Calculated properties

orthorhombic Ge3NaP3 (Pmc21), absolute temperature 300 K by r2SCAN meta-GGA => cubic anharmonicity of the forces at classical thermal amplitudes as a percentage of the harmonic term 16, 100 × τ_4ph⁻¹/τ_total⁻¹ for heat-carrying modes 12, off-diagonal contribution to lattice thermal conductivity in percent 2
SnN2 (Pa-3), at 600 K by r2SCAN meta-GGA => cubic anharmonicity of the forces at classical thermal amplitudes as a percentage of the harmonic term 17, 100 × τ_4ph⁻¹/τ_total⁻¹ for heat-carrying modes 5, off-diagonal contribution to lattice thermal conductivity in percent 1
tetragonal Al4Ba3F4O16Sr9 (P422), absolute temperature 300 K by r2SCAN meta-GGA => cubic anharmonicity of the forces at classical thermal amplitudes as a percentage of the harmonic term 15, 100 × τ_4ph⁻¹/τ_total⁻¹ for heat-carrying modes 13, off-diagonal contribution to lattice thermal conductivity in percent 24
rhombohedral lanthanum iron borate (LaFe3(BO3)4) (R32), absolute temperature 300 K by r²SCAN+U => cubic anharmonicity of the forces at classical thermal amplitudes as a percentage of the harmonic term 13, 100 × τ_4ph⁻¹/τ_total⁻¹ for heat-carrying modes 16, off-diagonal contribution to lattice thermal conductivity in percent 13
MoSi2-type Ti2Pd (I4/mmm), at 300 K by r2SCAN meta-GGA => cubic anharmonicity of the forces at classical thermal amplitudes as a percentage of the harmonic term 12, 100 × τ_4ph⁻¹/τ_total⁻¹ for heat-carrying modes 8, off-diagonal contribution to lattice thermal conductivity in percent 1
DyZnPO (R-3m), at 600 K by r2SCAN meta-GGA => cubic anharmonicity of the forces at classical thermal amplitudes as a percentage of the harmonic term 25, 100 × τ_4ph⁻¹/τ_total⁻¹ for heat-carrying modes 12, off-diagonal contribution to lattice thermal conductivity in percent 7
CaSc2VO6 (P1), at 600 K by r²SCAN+U => cubic anharmonicity of the forces at classical thermal amplitudes as a percentage of the harmonic term 22, 100 × τ_4ph⁻¹/τ_total⁻¹ for heat-carrying modes 9, off-diagonal contribution to lattice thermal conductivity in percent 29
trigonal FeO6RuSr (P312), absolute temperature 300 K by r²SCAN+U => cubic anharmonicity of the forces at classical thermal amplitudes as a percentage of the harmonic term 16, 100 × τ_4ph⁻¹/τ_total⁻¹ for heat-carrying modes 6, off-diagonal contribution to lattice thermal conductivity in percent 3
alpha-triphosphorus pentanitride (C2/c), absolute temperature 300 K by r2SCAN meta-GGA => cubic anharmonicity of the forces at classical thermal amplitudes as a percentage of the harmonic term 11, 100 × τ_4ph⁻¹/τ_total⁻¹ for heat-carrying modes 26, off-diagonal contribution to lattice thermal conductivity in percent 6
BSeF (R3m), at 600 K by r²SCAN+rVV10 => cubic anharmonicity of the forces at classical thermal amplitudes as a percentage of the harmonic term 21
rhombohedral KNiO9P3 (R3), absolute temperature 300 K by r²SCAN+U => cubic anharmonicity of the forces at classical thermal amplitudes as a percentage of the harmonic term 13, 100 × τ_4ph⁻¹/τ_total⁻¹ for heat-carrying modes 10, off-diagonal contribution to lattice thermal conductivity in percent 7
trigonal Pt2Se3Tl (P-3m1), absolute temperature 300 K by r2SCAN meta-GGA => cubic anharmonicity of the forces at classical thermal amplitudes as a percentage of the harmonic term 17, 100 × τ_4ph⁻¹/τ_total⁻¹ for heat-carrying modes 12, off-diagonal contribution to lattice thermal conductivity in percent 5
orthorhombic BaPRbS4 (Pnma), absolute temperature 300 K by r²SCAN+rVV10 => cubic anharmonicity of the forces at classical thermal amplitudes as a percentage of the harmonic term 19, 100 × τ_4ph⁻¹/τ_total⁻¹ for heat-carrying modes 26, off-diagonal contribution to lattice thermal conductivity in percent 37
Co2GeS4 (Fd-3m), at 300 K by r2SCAN meta-GGA => cubic anharmonicity of the forces at classical thermal amplitudes as a percentage of the harmonic term 21, 100 × τ_4ph⁻¹/τ_total⁻¹ for heat-carrying modes 4, off-diagonal contribution to lattice thermal conductivity in percent 9
scheelite-type calcium tungstate, absolute temperature 300 K by r2SCAN meta-GGA => cubic anharmonicity of the forces at classical thermal amplitudes as a percentage of the harmonic term 14, 100 × τ_4ph⁻¹/τ_total⁻¹ for heat-carrying modes 5, off-diagonal contribution to lattice thermal conductivity in percent 13
monoclinic nickel phosphorus trisulfide (NiPS3) (C2/m), absolute temperature 300 K by r²SCAN+rVV10 => cubic anharmonicity of the forces at classical thermal amplitudes as a percentage of the harmonic term 15, 100 × τ_4ph⁻¹/τ_total⁻¹ for heat-carrying modes 5, off-diagonal contribution to lattice thermal conductivity in percent 2
tetragonal Ir5Sb5Ta4 (I-4), absolute temperature 600 K by r2SCAN meta-GGA => cubic anharmonicity of the forces at classical thermal amplitudes as a percentage of the harmonic term 17, 100 × τ_4ph⁻¹/τ_total⁻¹ for heat-carrying modes 5, off-diagonal contribution to lattice thermal conductivity in percent 3
tetragonal AlGaMgO4 (P4122), absolute temperature 300 K by r2SCAN meta-GGA => cubic anharmonicity of the forces at classical thermal amplitudes as a percentage of the harmonic term 14, 100 × τ_4ph⁻¹/τ_total⁻¹ for heat-carrying modes 2, off-diagonal contribution to lattice thermal conductivity in percent 2
MnP-type PdGe (Pnma), at 300 K by r2SCAN meta-GGA => cubic anharmonicity of the forces at classical thermal amplitudes as a percentage of the harmonic term 21, 100 × τ_4ph⁻¹/τ_total⁻¹ for heat-carrying modes 7, off-diagonal contribution to lattice thermal conductivity in percent 4
Sr2Mg17 (P63/mmc), at 600 K by r2SCAN meta-GGA => cubic anharmonicity of the forces at classical thermal amplitudes as a percentage of the harmonic term 28, 100 × τ_4ph⁻¹/τ_total⁻¹ for heat-carrying modes 10, off-diagonal contribution to lattice thermal conductivity in percent 29
h-boron nitride, absolute temperature 300 K by r²SCAN+rVV10 => cubic anharmonicity of the forces at classical thermal amplitudes as a percentage of the harmonic term 9, 100 × τ_4ph⁻¹/τ_total⁻¹ for heat-carrying modes 9, off-diagonal contribution to lattice thermal conductivity in percent 0.00
orthorhombic CuS3SrY (Pnma), absolute temperature 600 K by r2SCAN meta-GGA => cubic anharmonicity of the forces at classical thermal amplitudes as a percentage of the harmonic term 29, 100 × τ_4ph⁻¹/τ_total⁻¹ for heat-carrying modes 17, off-diagonal contribution to lattice thermal conductivity in percent 19
orthorhombic MnN3Sr3 (Cmcm), absolute temperature 600 K by r2SCAN meta-GGA => cubic anharmonicity of the forces at classical thermal amplitudes as a percentage of the harmonic term 23, 100 × τ_4ph⁻¹/τ_total⁻¹ for heat-carrying modes 19, off-diagonal contribution to lattice thermal conductivity in percent 15
monoclinic In2Se5 (Cc), absolute temperature 300 K by r²SCAN+rVV10 => cubic anharmonicity of the forces at classical thermal amplitudes as a percentage of the harmonic term 20, 100 × τ_4ph⁻¹/τ_total⁻¹ for heat-carrying modes 16, off-diagonal contribution to lattice thermal conductivity in percent 8